With DFT (r2SCAN), we obtain for Ti2Mn2Ir2GaGe (space group P-4m2) an average interband dielectric loss factor ε″ over the 800–2500 nm band of 31. With DFT (r2SCAN), we obtain for Pd3Au2In2 (space group R-3m) an average interband dielectric loss factor ε″ over the 800–2500 nm band of 24. Calculations on SrCa2PdPt8 (space group R-3m) with DFT (r2SCAN) yield an average interband dielectric loss factor ε″ over the 800–2500 nm band of 45. Calculations on Tc3Pd (space group P6_3/mmc) with DFT (r2SCAN) yield an average interband dielectric loss factor ε″ over the 800–2500 nm band of 53. With DFT (r2SCAN), we obtain for TiCuSi2 (space group I4/mmm) an average interband dielectric loss factor ε″ over the 800–2500 nm band of 32. With r²SCAN+rVV10, we obtain for Cu2TaS4 (space group P-42m) an average interband dielectric loss factor ε″ over the 800–2500 nm band of 3.2. With DFT (r2SCAN), we obtain for ScAu4ZnAl2 (space group R-3m) an average interband dielectric loss factor ε″ over the 800–2500 nm band of 47. With DFT (r2SCAN), we obtain for NiIrPt6 (space group I4/mmm) an average interband dielectric loss factor ε″ over the 800–2500 nm band of 87.